First-principles data

With r²SCAN, we obtain for NaPr₂OsO₆ [P2₁/c] (temperature: 600 K) a lattice thermal conductivity of 2.0 W/(m K), an isotopically pure lattice thermal conductivity of 2.0 W/(m K), a lattice thermal conductivity in 100 nm grains of 1.7 W/(m K), a lattice thermal diffusivity of 0.68 mm²/s, an isochoric heat capacity of 2.94 MJ/(m³ K) and a heat capacity weighted anharmonic linewidth percent of frequency of 5.7. Calculations on LaBiAl2O6 [Imm2] (at 600 K) with r²SCAN yield a lattice thermal conductivity of 2.6 W/(m K), an isotopically pure lattice thermal conductivity of 2.6 W/(m K), a lattice thermal conductivity in 100 nm grains of 2.4 W/(m K), a lattice thermal diffusivity of 0.76 mm²/s, an isochoric heat capacity of 3.48 MJ/(m³ K) and a heat capacity weighted anharmonic linewidth percent of frequency of 7.9.